r2SCAN predicts that Be2GeSiAs4 [I-4] has a unit cell volume of 309.6 Å³, a number of formula units Z of 2 and a volume per atom of 19.35 Å³. r2SCAN predicts that Li8Bi2O7 [Cm] has a unit cell volume of 405.6 Å³, a number of atoms in the cell of 34 and a volume per atom of 11.93 Å³. r²SCAN+SOC gives Cu3Sn [Pm-3m] a volume of the unit cell of 56.17 Å³ and a number of atoms in the cell of 4. PBEsol predicts that TiCoNi2 [Amm2] has a unit-cell volume of 358.7 Å³ and a number of formula units Z of 8. r²SCAN+rVV10 predicts that Sc2SnO2 [I4/mmm] has a conventional cell volume of 168.8 Å³ and a number of formula units Z of 2. LDA predicts that HgAl2SnO6 [R-3] has a cell volume (hexagonal axes) of 370.3 Å³, a number of atoms in the cell of 30 and a volume per atom of 12.34 Å³. r2SCAN gives CuRhTeSe3 [P2_1] a conventional cell volume (Z = 2) of 240.8 Å³ and a volume per atom of 20.07 Å³. r2SCAN gives β-bismuth(III) oxide a cell volume of 348.6 Å³ and a number of atoms in the cell of 20. MACE-MPA-0 (machine-learned potential) gives ScInAl2N4 [Pm] a conventional cell volume of 102.0 Å³ and a number of formula units Z of 1. LDA gives BeZnSeTe [Pmm2] a unit cell volume (Z = 1) of 85.56 Å³. PET-OMat-S (machine-learned potential) gives PbBi2Te4 [I-4m2] a volume of the unit cell (Z = 2) of 520.8 Å³ and a volume per atom of 37.20 Å³. r2SCAN predicts that beta-W-type Nb3In has a unit-cell volume of 149.4 Å³ and a number of formula units Z of 2. optB88-vdW predicts that TiNi4Au [F-43m] has a volume of the conventional unit cell of 301.4 Å³ and a number of atoms in the cell of 24. PBEsol predicts that In2BiSbO4 [P2/m] has a volume of the conventional unit cell (8 atoms) of 129.9 Å³. PBE gives Pt8Ge3Si5 [Pm] a unit cell volume of 254.5 Å³ and a number of formula units Z of 1. r2SCAN predicts that Zn3Se2S [Cc] has a cell volume (Z = 4) of 519.1 Å³. B3LYP predicts that Ba7MgTa16O48 [Cm] has a volume of the unit cell (144 atoms) of 2297 Å³. r2SCAN predicts that BaAgGa2Sn [Imm2] has a unit-cell volume (Z = 2) of 248.8 Å³. r2SCAN gives BaSrSc4O8 [P-31m] a volume of the conventional unit cell of 234.3 Å³ and a number of formula units Z of 1. MACE-MPA-0+D3(BJ) (machine-learned potential) predicts that CaIrO3-type magnesium metagermanate has a unit cell volume of 184.0 Å³ and a number of atoms in the cell of 20. HSE06 predicts that Li2MgI4 [Cmmm] has a conventional cell volume (14 atoms) of 431.1 Å³. PBE gives TeMoO6 [P4mm] a unit-cell volume of 112.1 Å³ and a number of formula units Z of 1. vdW-DF3-opt2 predicts that CsRbNaIrCl6 [F-43m] has a unit-cell volume of 1044 Å³, a number of formula units Z of 4 and a volume per atom of 26.11 Å³. PBE0 gives C15 YFe2 a unit cell volume of 426.5 Å³ and a number of atoms in the cell of 24.